DFT-r2SCAN gives orthorhombic Ca2Sn3 intermetallic (space group #64) an electric field gradient V_zz at Ca of -0.46 ×10²¹ V/m², a η_Q(Ca) of 0.57, a magnitude of the Ca quadrupole coupling constant of 0.458 MHz and a highest NQR transition frequency for Ca of 0.095 MHz.
r2SCAN+U gives rhombohedral copper magnesium iron oxide Cu3MgFe2O8 (space group #166) an electric field gradient V_zz at Cu of -7.59 ×10²¹ V/m², a η_Q(Cu) of 0.08, a magnitude of the Cu quadrupole coupling constant of 40.4 MHz, a highest NQR transition frequency for Cu of 20.2 MHz, an electric field gradient V_zz at Mg of -0.32 ×10²¹ V/m² and a η_Q(Mg) of 0.00.
r2SCAN+U predicts that monoclinic barium lanthanum molybdenum oxide Ba2LaMoO6 (space group #14) has an electric field gradient V_zz at Ba of -7.09 ×10²¹ V/m², a η_Q(Ba) of 0.37, a magnitude of the Ba quadrupole coupling constant of 40.5 MHz, a highest NQR transition frequency for Ba of 20.7 MHz, an electric field gradient V_zz at La of 8.11 ×10²¹ V/m² and a η_Q(La) of 0.38.
DFT-r2SCAN predicts that tetragonal Ir4Ca2GeP3 (space group #115) has an electric field gradient V_zz at Ca of 1.12 ×10²¹ V/m², a η_Q(Ca) of 0.53, a magnitude of the Ca quadrupole coupling constant of 1.11 MHz, a highest NQR transition frequency for Ca of 0.231 MHz, an electric field gradient V_zz at Ge of -9.25 ×10²¹ V/m² and a η_Q(Ge) of 0.00.